First-principles data

crystal	symmetry	functional	result
Ti2WAu	P4/mmm	DFT (r2SCAN)	energy above hull 36 meV/atom; cohesive energy 5.48 eV/atom; states at Fermi level 0.80 per eV per atom; unenhanced Sommerfeld coefficient 7.52 mJ/(mol K²); density 12.13 g/cm³; formation energy with spin-orbit coupling -0.301 eV/atom
Ti2FeIn	P4/mmm	PBEsol+DMFT	electronic heat capacity coefficient γ 15.888 mJ/(mol K²)
ordered ScMg0.25Zn0.75	P4/mmm	DFT (r2SCAN)	energy above hull 4 meV/atom; cohesive energy 3.09 eV/atom; states at Fermi level 0.80 per eV per atom; unenhanced Sommerfeld coefficient 3.78 mJ/(mol K²); density 4.21 g/cm³
NbPd2Al3	P4/mmm	DFT (r2SCAN)	energy above hull 62 meV/atom; cohesive energy 4.96 eV/atom; states at Fermi level 0.28 per eV per atom; unenhanced Sommerfeld coefficient 4.02 mJ/(mol K²); density 7.13 g/cm³